DFT results

Calculations on MgTeO4 (P2/c) with r2SCAN meta-GGA yield a unit-cell volume of 132.1 Å³ and a number of atoms in the cell of 12.
With PET-OMat-S (machine-learned potential), we obtain for HgMgPb₂Te₄ (Pm, No. 6) a unit-cell volume of 299.7 Å³ and a number of formula units Z of 1.
With HISS, we obtain for BaSr2Zn4 (Immm) a unit-cell volume of 436.9 Å³ and a number of formula units Z of 2.
With r2SCAN meta-GGA, we obtain for CaSe₂Te (P4mm, No. 99) a unit-cell volume (4 atoms) of 110.2 Å³.
Calculations on AlCu₃Ni (I4mm, No. 107) with r2SCAN meta-GGA yield a unit-cell volume (Z = 2) of 117.2 Å³.
With r2SCAN+rVV10, we obtain for Gd₃Pd₄Si₄ (Immm, No. 71) a unit-cell volume of 394.0 Å³ and a number of atoms in the cell of 22.
With DFT (PBEsol), we obtain for PbPd₂Sc₂ (P4/mbm, No. 127) a unit-cell volume of 190.0 Å³ and a number of formula units Z of 2.
With DFT (PBEsol), we obtain for Pb3Sn2S3TeSe (Cm) a unit-cell volume of 1072 Å³ and a number of formula units Z of 4.